Calculated properties

[r²SCAN] LaCrPuO6 in P-31c: energy above hull = 152 meV/atom, cohesive energy = 6.01 eV/atom, density = 6.92 g/cm³, formation energy with spin-orbit coupling = -2.972 eV/atom
[r²SCAN] monoclinic Cs2Na2B10O17 in C2/c: energy above hull = 0.0 meV/atom, cohesive energy = 6.24 eV/atom, density = 3.01 g/cm³
[r2SCAN+U] monoclinic CuNiF4 in P21/c: energy above hull = 1 meV/atom, density = 4.91 g/cm³
[r2SCAN+rVV10] Tl3La2AcS6 in C2/m: energy above hull = 22 meV/atom, cohesive energy = 4.88 eV/atom, density = 6.15 g/cm³, formation energy with spin-orbit coupling = -1.690 eV/atom
[r2SCAN+rVV10] monoclinic TiF4 (titanium tetrafluoride) in C2/c: energy above hull = 28 meV/atom, cohesive energy = 5.32 eV/atom, density = 3.23 g/cm³; vs experiment: TiF4 (Pnma): cohesive energy 5.06 eV per atom (heats of formation), density 2.8 g/cm³ (298 K)
[r2SCAN+rVV10] monoclinic IrSbXeF12 in Cc: energy above hull = 39 meV/atom, cohesive energy = 3.19 eV/atom, density = 4.83 g/cm³, formation energy with spin-orbit coupling = -1.797 eV/atom
[r2SCAN+rVV10] monoclinic CsTlHgBr4 in P21/m: energy above hull = 23 meV/atom, cohesive energy = 2.50 eV/atom, density = 5.74 g/cm³, formation energy with spin-orbit coupling = -1.075 eV/atom
[r2SCAN+rVV10] orthorhombic CsNdMgTe3 in Cmcm (remark: 4f levels left out): energy above hull = 0.0 meV/atom, density = 4.91 g/cm³, formation energy with spin-orbit coupling = -1.461 eV/atom